First-principles data

cubic SrN₂O₆(100)/cubic GaAs(100) by r2SCAN+rVV10 => work of separation 0.330 J/m², shortest distance across 2.27 Å, interface dipole 0.0315 eV